First-principles data

ScS (P63/mmc) by r2SCAN meta-GGA → entropy at 298.15 K 50.08 J/(mol K)
α-quartz SiO2 (P3221), at 1.5 GPa by r2SCAN meta-GGA → entropy at 298.15 K 40.68 J/(mol K) [experiment: SiO2 (quartz, P3121) at ambient pressure: standard entropy 42.1 J/(mol K) (298 K)]
rhombohedral MgPbSSe (R3m) by PET-OMAD-S (machine-learned potential) → entropy at 298.15 K 156.12 J/(mol K)
tetragonal Pb3SnTe4 (P4/mmm) by DFT (PBEsol) → entropy at 298.15 K 427.04 J/(mol K)
hexagonal RuB (P63/mmc) by DFT (PBEsol) → entropy at 298.15 K 34.50 J/(mol K)
hexagonal NbAl (P63/mmc) by r2SCAN meta-GGA → entropy at 298.15 K 55.76 J/(mol K)
2H-GaAs by r2SCAN meta-GGA → entropy at 298.15 K 64.50 J/(mol K) [experiment: GaAs (F-43m): standard entropy 64.2 J/(mol K) (298 K)]
tetragonal SrS2 (I4/mcm) by r2SCAN meta-GGA → entropy at 298.15 K 96.39 J/(mol K)
VGeSi (I4mm) by PET-OMAD-S (machine-learned potential) → entropy at 298.15 K 71.64 J/(mol K)
W2RuPt (P4/mmm) by r2SCAN meta-GGA → entropy at 298.15 K 140.28 J/(mol K)
tetragonal NaLiS (P4/nmm) by PET-OMAD-S (machine-learned potential) → entropy at 298.15 K 78.81 J/(mol K)
trigonal GaB2NP2 (P3m1) by r2SCAN meta-GGA → entropy at 298.15 K 72.66 J/(mol K)